First-principles data

At the r²SCAN+U+rVV10 level, triclinic rubidium tin vanadium bromide (RbSn$_2$VBr$_8$) in P-1 shows an effective hole mass along a direction tilted 22° from the normal to the b–c plane of 1.9 m₀, a m$_h$* at 16° from [11−1] of 2.4 m₀ and an effective mass of holes at 19° to the ac-plane normal of 8.8 m₀.
At the r²SCAN+rVV10 level, C6H6N2O5 in P-1 shows a m$_h$* at 20° from [1−11] of 24 m₀.
According to r²SCAN, Na3Mg2SbSe6 in C2/m has a m*$_h$,b of 0.59 m₀, a hole effective mass along the a axis of 0.59 m₀ and a hole effective mass perpendicular to the ab plane of 5.6 m₀.
At the r²SCAN level, defect chalcopyrite CdAl2S4 in I-4 shows a hole effective mass m$_h$* in the (001) plane of 2.9 m₀ and a hole effective mass along the c axis of 3.0 m₀.
At the r²SCAN+rVV10 level, Br2 I4 Th1 Tl2 in C2/m shows a m*$_h$,b of 0.63 m₀, a hole effective mass at 5° from the c axis of 1.6 m₀ and an effective hole mass along a direction tilted 5° from the normal to the b–c plane of 4.9 m₀.
According to r²SCAN, orthorhombic calcium chromium protactinium oxide (CaCrPa$_2$O$_8$) in Cmmm has a hole effective mass along the a axis of 6.5 m₀, a m*$_h$,b of 25 m₀ and a hole effective mass along the c axis of 36 m₀.
At the r²SCAN+U level, rhombohedral calcium chromium fluoride (CaCrF$_6$) in R-3 shows a hole effective mass m$_h$* in the (001) plane of 12 m₀ and a hole effective mass along the c axis of 23 m₀.
According to r²SCAN+U, monoclinic SrNi(PO$_4$)$_2$ in C2/m has a m*$_h$,b of 1.8 m₀ and an effective hole mass along a direction 5° from the a axis of 20 m₀.